Calculated properties

crystal  space group  system  theory  off-diagonal share of the lattice thermal conductivity at 300 K in an MLIP-based BTE calculation [%]  fraction of the scattering of heat-carrying phonons arising from four-phonon (4ph) processes at 300 K in a Boltzmann transport calculation with a machine learning interatomic potential (MLIP) [%]  MFP below which phonons contribute 50% of κ_lat at 300 K (ML potential, BTE) [nm]  κ_lat (a axis, 300 K, MLIP-BTE) [W m-1 K-1]  b-axis lattice thermal conductivity at 300 K (machine-learned interatomic potential, phonon BTE) [W m-1 K-1]  κph ∥ c (300 K, BTE, ML potential) [W m-1 K-1]
AuSi2Sb3  Imm2  temperature: 300  Boltzmann equation in PET-MAD, on a structure that the potential relaxed and DFT didn't  2.30  21.9  35.6  2.11  2.76  2.30
tantalum oxynitride (TaON)  P21/c  temperature: 300  Boltzmann equation in PET-MAD, on a structure that the potential relaxed and DFT didn't  1.32  2.3  55.6  20.81  22.78  22.17
Cs2Ge2Te5  P213  temperature: 300  Boltzmann equation in PET-MAD, on a structure that the potential relaxed and DFT didn't  69.57  11.1  10.2  0.16  0.16  0.16
BaSSe3Ta2  Pbcm  temperature: 300  Boltzmann equation in PET-MAD, on a structure that the potential relaxed and DFT didn't  3.08  4.0  48.6  5.11  2.15  3.70